Calculated properties

YSc3AlN5 (#44) by r²SCAN → conventional cell volume (20 atoms) 231.8 Å³
monoclinic CuO (#15) by r2SCAN+D4 → volume of the conventional unit cell (Z = 4) 85.36 Å³
Ba2SbAsO6 (Cm) by SevenNet-l3i5+D3(BJ) (machine-learned potential) → unit cell volume 604.3 Å³, number of formula units Z 4
BaSr3SiI4 (#12) by r²SCAN → unit cell volume 1581 Å³, number of formula units Z 4
Au3Ag2 (I4/mmm) by EAM (force field) → volume of the conventional unit cell (Z = 2) 168.2 Å³
LaSb (#123) by PET-OMat-S (machine-learned potential) → unit cell volume 62.50 Å³, number of formula units Z 1, volume per atom 31.25 Å³
CaZnP (#12) by HSE → cell volume (Z = 4) 257.0 Å³
KB6 (#221) by r²SCAN → unit cell volume (Z = 1) 74.62 Å³
GaAl2 (#139) by GGA-PBE → unit-cell volume 101.9 Å³, number of atoms in the cell 6
HfSiF8 (#166) by r2SCAN+rVV10 → unit cell volume (hexagonal axes, 30 atoms) 317.4 Å³, volume per atom 10.58 Å³
ZrMnGe (#62) by r²SCAN → volume of the unit cell 204.7 Å³, number of atoms in the cell 12
Pb3SnSSe3 (Cm) by r²SCAN → unit cell volume 451.9 Å³, number of formula units Z 2, volume per atom 28.24 Å³
WGa (#63) by MACE-MPA-0 (machine-learned potential) → volume of the conventional unit cell (8 atoms) 123.8 Å³
CuZnO2 (#156) by SevenNet-0 (machine-learned potential) → cell volume (4 atoms) 48.26 Å³, volume per atom 12.06 Å³
α-Zr (P63/mmc) by LDA → cell volume 43.66 Å³, number of atoms in the cell 2
MnAuIn (#216) by r²SCAN → volume of the conventional unit cell 256.0 Å³, number of formula units Z 4